## hexagonal MoS2(0001) on a SiSe2(100) substrate
r2SCAN+rVV10 results
interfacial work of separation: 0.16 J m⁻²
minimum distance across the interface d_min: 3.40 Å
interface dipole Δ: 0.12 eV

## Au(111) on top of WSi-terminated W5Si3(110)
r2SCAN+rVV10 results
interfacial work of separation: 3.24 J m⁻²
work of adhesion (lesser of the work of separation and twice the metal surface energy): 2.45 J m⁻²
Young contact angle θY: 0 deg
separation between the metal and substrate slabs: 1.97 Å

## R-3 BiI3(0001) on R-3m RbHoSe2(0001)
r2SCAN+rVV10 results
interfacial work of separation: 0.231 J m⁻²
minimum distance across the interface d_min: 3.78 Å
interface dipole Δ: 2.03 eV

## Ia-3 La2O3(110) on Fd-3m Ge(110)
r2SCAN+rVV10 results
interfacial work of separation: 1.40 J m⁻²
minimum distance across the interface d_min: 1.85 Å
interface dipole Δ: -2.38 eV

## Ag(111) on top of anatase-type TiO2(101)
r2SCAN+rVV10 results
remark: this method failed a lab check: a work of adhesion's change between two substrates
interfacial work of separation: 0.66 J m⁻²
work of adhesion (lesser of the work of separation and twice the metal surface energy): 0.66 J m⁻²
Young contact angle θY: 118 deg

## RuAl(110) on top of CdF2(111)
r2SCAN+rVV10 results
remark: this method failed its lab check
interfacial work of separation: 0.97 J m⁻²
work of adhesion (lesser of the work of separation and twice the metal surface energy): 0.97 J m⁻²
Young contact angle θY: 130 deg

## P4/nmm CuMnAs(001) on R-3m BaTiF6(10-10)
r2SCAN+rVV10 results
remark: this method failed a lab check: work of separation
interfacial work of separation: 0.36 J m⁻²

## I4/mmm Rb2HgO2(110) on P63mc CdSe(10-10)
r2SCAN+rVV10 results
interfacial work of separation: 0.510 J m⁻²
minimum distance across the interface d_min: 2.25 Å
interface dipole Δ: -2.01 eV